Calculated properties

rhombohedral WSSe (R3m) | LDA | unit-cell volume (hexagonal axes): 166.0 Å³ | number of formula units Z: 3
L10 NiMn (P4/mmm) | HSE06 (remark: doubtful: it relaxed to a cell whose proportions differ from the given one's by over 8%) | volume of the conventional unit cell: 25.75 Å³ | number of formula units Z: 1
O3-RhNaO2 | SCAN | unit cell volume (hexagonal axes): 128.1 Å³ | number of atoms in the cell: 12
KEuPSe4 (P21/m) | LAK | unit cell volume (14 atoms): 423.2 Å³ | volume per atom: 30.23 Å³
tetragonal Zn2PtMn (I4/mmm) | r²SCAN | unit-cell volume (Z = 2): 113.5 Å³ | volume per atom: 14.19 Å³
cubic SnPtTa6 (Pm-3) | TPSS | unit-cell volume (8 atoms): 142.9 Å³
tetragonal ZnCu3Sc2Mg2 (P-4m2) | r2SCAN+SOC | unit-cell volume (Z = 1): 130.7 Å³
MgSiF6 (R-3) | r²SCAN | unit cell volume (hexagonal axes): 269.3 Å³ | number of formula units Z: 3 | volume per atom: 11.22 Å³
rhombohedral Rb8Cs6Si4Te3F24 (R-3m) | r²SCAN | conventional cell volume (hexagonal axes, Z = 3): 3390 Å³
Mn14FeAl (Amm2) | PBEsol (remark: doubtful) | volume of the conventional unit cell (Z = 2): 337.1 Å³ | volume per atom: 10.54 Å³
LiVAsO5 (Pnma) | PBE | cell volume (32 atoms): 379.6 Å³ | volume per atom: 11.86 Å³
rhombohedral In2SSe2 (R-3m) | r2SCAN+D3(BJ) | unit cell volume (hexagonal axes): 367.2 Å³ | number of atoms in the cell: 15 | volume per atom: 24.48 Å³